Ni3P (space group I-4) / r²SCAN / Cp(300 K) 93.2 J/(mol K) / specific heat c at T = 300 K 0.450 J/(g K) / electronic part of the specific heat 1.6 J/(mol K); vs observed: heat capacity = 87.79 J/(mol K) (298 K)
Al (aluminum) / r²SCAN / Cp(300 K) 23.4 J/(mol K) / specific heat c at T = 300 K 0.867 J/(g K) / electronic part of the specific heat 0.3 J/(mol K); vs observed: heat capacity = 24.4 J/(mol K) (293 K)
orthorhombic perovskite calcium ruthenium trioxide (CaRuO3) / r²SCAN / Cp(300 K) 103.0 J/(mol K) / specific heat c at T = 300 K 0.545 J/(g K) / electronic part of the specific heat 1.0 J/(mol K)
Zr5AgSb3 (space group P6_3/mcm) / r²SCAN / Cp(300 K) 222.3 J/(mol K) / specific heat c at T = 300 K 0.239 J/(g K) / electronic part of the specific heat 3.6 J/(mol K)
B20 MnSi (space group P213) / r²SCAN / Cp(300 K) 44.2 J/(mol K) / specific heat c at T = 300 K 0.531 J/(g K) / electronic part of the specific heat 0.4 J/(mol K); vs observed: heat capacity = 45.93 J/(mol K) (298.15 K)
MnP-type ZrTe (space group Pnma) / r²SCAN / Cp(300 K) 49.2 J/(mol K) / specific heat c at T = 300 K 0.225 J/(g K) / electronic part of the specific heat 0.6 J/(mol K)
BaCr2As2 (space group I4/mmm) / r²SCAN / Cp(300 K) 123.0 J/(mol K) / specific heat c at T = 300 K 0.314 J/(g K) / electronic part of the specific heat 2.0 J/(mol K)
HoPtSn (space group P-62m) / r²SCAN / Cp(300 K) 75.0 J/(mol K) / specific heat c at T = 300 K 0.157 J/(g K) / electronic part of the specific heat 0.6 J/(mol K)